Computed values

Crystal & Symmetry & Method & Remark & Net moment [μB/formula unit] \\
\hline
CrCuPd₆ & P4/mmm, no. 123 & LDA & not the ground state & 2.23 \\
W₄CrFePtCu & Pbcm, no. 57 & r2SCAN & - & 0.76 \\